Calculations on AlFe2 (#139) with DFT-r2SCAN yield a calculated band-gap energy of 0.0 eV.

Calculations on RhCo4Nb (#216) with DFT-HSE06 yield a calculated band-gap energy of 0.0 eV.